Computed values

Calculations on F6NbZn (P-1) with r2SCAN+rVV10 yield a cell volume of 103.3 Å³ and a number of formula units Z of 1.
Calculations on Mn2Sb2Yb (P-3m1) with r2SCAN meta-GGA yield a cell volume of 128.0 Å³ and a number of formula units Z of 1.
With SevenNet-l3i5 (machine-learned potential), we obtain for CHf4N4V (R3m) a cell volume (hexagonal axes) of 340.0 Å³ and a number of atoms in the cell of 30.
Calculations on Al2Ga2MgO8Zn (Imm2) with r2SCAN+D4 yield a cell volume of 275.0 Å³, a number of atoms in the cell of 28 and a volume per atom of 9.822 Å³.
With r2SCAN meta-GGA, we obtain for SrAl2As2O7 (R32) a cell volume (hexagonal axes) of 553.3 Å³, a number of atoms in the cell of 36 and a volume per atom of 15.37 Å³.
With r2SCAN meta-GGA, we obtain for CoFe2Mn (P4mm) a cell volume (4 atoms) of 48.39 Å³.
With r2SCAN meta-GGA, we obtain for CuPdS2 (P42/mmc) a cell volume (Z = 2) of 144.8 Å³.
Calculations on FeIr3 (Pm-3m) with DFT (PBEsol) (remark: doubtful) yield a cell volume of 52.50 Å³ and a number of formula units Z of 1.
Calculations on Zr3Ti3Sn2P (P-62m) with BEEF-vdW yield a cell volume (Z = 1) of 175.4 Å³.
Calculations on Ag2GeHgS2Te2 (C2) with LC-ωPBE yield a cell volume (16 atoms) of 418.4 Å³.
With r2SCAN meta-GGA, we obtain for Mo6N39Ti30W (C2/m) a cell volume (Z = 2) of 1482 Å³ and a volume per atom of 9.750 Å³.
With r2SCAN meta-GGA, we obtain for lanthanum orthoniobate (P2/c) a cell volume of 165.1 Å³ and a number of formula units Z of 2.
Calculations on CsRbS2 (Imm2) with HSE06 hybrid DFT yield a cell volume of 326.6 Å³ and a number of formula units Z of 2.
Calculations on BNiTa (Cmcm) with r2SCAN meta-GGA yield a cell volume of 131.7 Å³ and a number of atoms in the cell of 12.
With r2SCAN meta-GGA, we obtain for trisodium hexafluorochromate (P-31c) a cell volume of 267.8 Å³ and a number of atoms in the cell of 20.
With r2SCAN meta-GGA, we obtain for IrMo8O48Sc15 (Fmm2) a cell volume of 3349 Å³ and a number of atoms in the cell of 288.
With rev-vdW-DF2, we obtain for Pb3SnTe5Zn (R3m) a cell volume (hexagonal axes, 30 atoms) of 987.9 Å³.
With MS-PBEl, we obtain for ordered Si0.5Sn0.5 (P63mc) a cell volume of 440.9 Å³ and a number of atoms in the cell of 16.
Calculations on GaRh4TiZn2 (P4/mmm) with r2SCAN meta-GGA yield a cell volume of 108.9 Å³ and a number of formula units Z of 1.
With r2SCAN meta-GGA, we obtain for As2LiSn2 (R-3m) a cell volume (hexagonal axes) of 356.6 Å³ and a number of formula units Z of 3.
Calculations on Al2SSeTe (Cc) with DFT-LDA yield a cell volume of 539.3 Å³ and a number of atoms in the cell of 20.
Calculations on ZrTa2MoSi8 (C222) with DFT (PBE) yield a cell volume (24 atoms) of 357.9 Å³.
With r2SCANh, we obtain for InLiMg2Sb4 (Pc) a cell volume (Z = 2) of 456.8 Å³.
With DFT (PBEsol), we obtain for CdMgS3Zn (Cc) a cell volume of 528.4 Å³ and a number of formula units Z of 4.